HSE06 with spin–orbit coupling run on orthorhombic AlBiO3 [#54], CB electrons finished: maximum PF/τ at 600 K = 7.0 ×10¹⁰ W/(m K² s), maximum PF/τ at 900 K = 12 ×10¹⁰ W/(m K² s)
r²SCAN run on orthorhombic Ga5Ag7Ca [#44] finished: mean Bader atomic volume of calcium = 14.3 Å³, mean Bader atomic volume of silver = 19.4 Å³, mean Bader atomic volume of gallium = 16.2 Å³
HSE06 with spin–orbit coupling run on YF3 [Cmcm], holes finished: S at carrier concentration 1e+18 cm⁻³ and T = 900 K = 912 μV/K, S at carrier concentration 1e+19 cm⁻³ and T = 900 K = 714 μV/K, S at carrier concentration 1e+20 cm⁻³ and T = 900 K = 516 μV/K, S at carrier concentration 1e+21 cm⁻³ and T = 900 K = 320 μV/K
r²SCAN run on monoclinic Mo2ThCsO8Cl [#14] finished: average Bader charge of Cs = 0.90 e, average Bader charge of Th = 2.92 e, average Bader charge of Mo = 2.74 e, average Bader charge of O = -1.07 e, average Bader charge of Cl = -0.77 e
r2SCAN+rVV10 run on monoclinic PdSr2Sb2 [#12] finished: DOS at the Fermi level (SOC included) = 0.32 per eV per atom
r2SCAN with HSE06 band edges run on WP2/ZnO (000-1) Schottky contact (remark: this method failed its lab check) finished: n-type barrier height = 0.27 eV, p-type barrier height = 2.23 eV
r²SCAN run on Ta3Ni20B6 [Fm-3m], dilute Zn solute (remark: it replaces Ta; with a chemical potential of -1.67 eV for the replaced atom) finished: E_sol relative to the pure solute element = -0.56 eV
r²SCAN run on tetragonal SnY2La [#123] finished: La-5d N(E_F) per eV per La atom = 1.26, La-4f N(E_F) per eV per La atom = 0.11, Y-4d N(E_F) per eV per Y atom = 0.90, Sn-5s N(E_F) per eV per Sn atom = 0.010, Sn-5p N(E_F) per eV per Sn atom = 0.22